α-AgSbS$_{2}$ [C2/c, no. 15] by r2SCAN+rVV10 => volume of the conventional unit cell 743.7 Å³, number of formula units Z 8
AuCu7O4 [P2/m] by PBEsol => volume of the conventional unit cell (12 atoms) 158.1 Å³
MgAgSe2O6 [C2/m] by PBEsol => volume of the conventional unit cell (Z = 2) 292.8 Å³, volume per atom 14.64 Å³
orthorhombic AlGa$_{2}$N$_{3}$ [Cmcm, no. 63] by rev-vdW-DF2 => volume of the conventional unit cell 261.4 Å³, number of atoms in the cell 24, volume per atom 10.89 Å³
trigonal CaCu$_{2}$Se$_{2}$ [P$\bar{3}$m1, no. 164] by HSE06 => volume of the conventional unit cell (Z = 1) 99.66 Å³
trigonal In$_{7}$Sn$_{2}$ [P$\bar{3}$1m, no. 162] by r2SCAN+SOC => volume of the conventional unit cell 238.4 Å³, number of formula units Z 1
orthorhombic C$_{2}$N$_{2}$Te$_{3}$ [Pnma, no. 62] by r2SCAN+D3(BJ) => volume of the conventional unit cell (28 atoms) 715.4 Å³
2H-SiC [P6$_{3}$mc, no. 186] by r2SCAN+rVV10 => volume of the conventional unit cell (Z = 2) 41.24 Å³